Calculated properties

Formula; Method; Remark; Result
Pnma NiSi(111) on I-4 Ni3P(100); r2SCAN+rVV10; -; "interface separation energy 3.33 J/m^2; shortest interatomic distance across the interface 2.08 Å; V_CPD -0.31 eV"
P63/mmc Co(0001) on Fm-3m TiN(100); r2SCAN+rVV10; -; "interface separation energy 2.47 J/m^2; shortest interatomic distance across the interface 2.03 Å; V_CPD 2.18 eV"
YB₆(110) with a TaSi₂(10-10) overlayer; r2SCAN+rVV10; -; "interface separation energy 3.15 J/m^2; shortest interatomic distance across the interface 1.99 Å; V_CPD -1.71 eV"
Sr₂TiO₄(001) with a KN₃(001) overlayer; r2SCAN+rVV10; -; "interface separation energy 0.42 J/m^2; shortest interatomic distance across the interface 2.71 Å; interface dipole 0.83 eV"
KPrTe₂(0001) with a SrWO₄(112) overlayer; r2SCAN+rVV10; -; "interface separation energy 0.308 J/m^2; shortest interatomic distance across the interface 2.51 Å; interface dipole 0.368 eV"
BaMg₂As₂(0001) with an AuZn(111) overlayer; r2SCAN+rVV10; this method failed a lab check: work of separation; interface separation energy 1.79 J/m^2
Ba₂PbO₄(001) with a hexagonal CdS(10-10) overlayer; r2SCAN+rVV10; -; "interface separation energy 0.860 J/m^2; shortest interatomic distance across the interface 2.19 Å; interface dipole 2.38 eV"
NiAl(110)/Ta₂Si(112); r2SCAN+rVV10; -; "work of interfacial separation per unit area 3.31 J/m^2; work of adhesion (capped at twice the metal surface energy) 3.31 J/m^2; contact angle 49 °; interfacial distance 1.89 Å"
Immm Sr2PdO3(001) on P-3m1 La2O3(0001); r2SCAN+rVV10; -; "interface separation energy 1.02 J/m^2; shortest interatomic distance across the interface 2.48 Å; interface dipole -1.85 eV"
La₂TiO₅(001) with a TaRuSb(110) overlayer; r2SCAN+rVV10; -; "interface separation energy 2.06 J/m^2; shortest interatomic distance across the interface 1.83 Å; interface dipole 1.89 eV"
Cu(001) on MoB2(10−14) (rhombohedral MoB2 structure); r2SCAN+rVV10; -; "work of interfacial separation per unit area 3.29 J/m^2; work of adhesion (capped at twice the metal surface energy) 3.29 J/m^2; contact angle 51 °; interfacial distance 1.68 Å"
Fm-3m Rh2P(111) on P-3m1 HfSe2(0001); r2SCAN+rVV10; this method failed a lab check: work of separation; interface separation energy 1.16 J/m^2